Simulation summary

PET-OMat-S (machine-learned potential) run on In2AlP2As [#119] finished: unit-cell volume (Z = 2) = 303.8 Å³, volume per atom = 25.31 Å³
r2SCAN run on Pd3Bi2As [#36] finished: unit-cell volume = 492.5 Å³, number of formula units Z = 4
PBEsol run on CaScGaC2 [#115] finished: unit-cell volume = 82.19 Å³, number of atoms in the cell = 5
r2SCAN run on LaZnAl [#44] finished: unit-cell volume (12 atoms) = 276.2 Å³
PET-OMAD-S+D3(BJ) (machine-learned potential) run on TaMoReSe6 [Cm] finished: unit-cell volume (18 atoms) = 339.4 Å³
LDA run on Sc2AlGaO6 [#8] finished: unit-cell volume = 223.1 Å³, number of formula units Z = 2
PBEsol run on Ba4Sr6PdPt [C2/m] (remark: doubtful: it relaxed to a cell whose proportions differ from the given one's by over 8%) finished: unit-cell volume (Z = 2) = 1134 Å³, volume per atom = 47.23 Å³
r2SCAN run on In3AsS2 [#71] finished: unit-cell volume = 269.7 Å³, number of formula units Z = 2
r2SCAN run on MnGaSi [#129] finished: unit-cell volume = 84.30 Å³, number of formula units Z = 2, volume per atom = 14.05 Å³
HSE06 run on Li3AlSiO4(CO3) [#2] finished: unit-cell volume (26 atoms) = 249.6 Å³
PBEsol run on Zr8OsRu [P-1] finished: unit-cell volume (Z = 1) = 199.9 Å³, volume per atom = 19.99 Å³
r2SCAN run on Cs4CaI6 [R-3c] finished: unit-cell volume (hexagonal axes, Z = 6) = 3436 Å³
r2SCAN run on AlBN2 [Pmc21] finished: unit-cell volume = 757.6 Å³, number of formula units Z = 20
r2SCAN run on Ta3Nb3In2 [#107] finished: unit-cell volume (16 atoms) = 300.5 Å³
r2SCAN+rVV10 run on Ge3Te2Se [#36] finished: unit-cell volume (24 atoms) = 670.3 Å³
PET-OMAD-S (machine-learned potential) run on PtPdTe4 [#14] finished: unit-cell volume (12 atoms) = 286.0 Å³
PET-MAD-S 1.6 (machine-learned potential) run on CaZnCl4 [I41/a] finished: unit-cell volume = 560.6 Å³, number of formula units Z = 4
r2SCAN run on KScSe2 [#166] finished: unit-cell volume (hexagonal axes, Z = 3) = 313.4 Å³
r2SCAN+rVV10 run on In2TeS2 [Cmc21] finished: unit-cell volume (Z = 4) = 588.6 Å³, volume per atom = 29.43 Å³
PBEsol run on Cd4Zn4Se7Te [#25] finished: unit-cell volume (16 atoms) = 413.8 Å³, volume per atom = 25.87 Å³
PBEsol run on Sr4MgTe5 [#139] finished: unit-cell volume = 685.0 Å³, number of atoms in the cell = 20
rVV10 run on Ge4SeS3 [#160] finished: unit-cell volume (hexagonal axes) = 544.7 Å³, number of atoms in the cell = 24
LDA run on InAl4BAs6 [#8] finished: unit-cell volume = 517.7 Å³, number of atoms in the cell = 24
mBEEF run on V5Ge [#65] finished: unit-cell volume = 158.6 Å³, number of atoms in the cell = 12, volume per atom = 13.21 Å³
r2SCAN run on tantalum monosulfide (TaS) [#194] finished: unit-cell volume (Z = 2) = 61.17 Å³, volume per atom = 15.29 Å³
PBEsol run on IrAl2 [P-62m] finished: unit-cell volume (9 atoms) = 129.6 Å³
r2SCAN run on CsNaCa6Si2As2 [#10] finished: unit-cell volume = 801.8 Å³, number of formula units Z = 2
LDA run on WMo3Se8 [Imm2] finished: unit-cell volume = 475.7 Å³, number of atoms in the cell = 24
MS-PBEl run on Ta2WO8 [#8] finished: unit-cell volume (Z = 2) = 310.5 Å³
r2SCAN+U run on double perovskite La2NiIrO6 finished: unit-cell volume (20 atoms) = 248.8 Å³, volume per atom = 12.44 Å³
PBEsol run on LiLaTi2O6 [#121] finished: unit-cell volume (20 atoms) = 222.8 Å³
rev-vdW-DF2 run on Zr2Pd4HgAu [#65] finished: unit-cell volume (16 atoms) = 276.2 Å³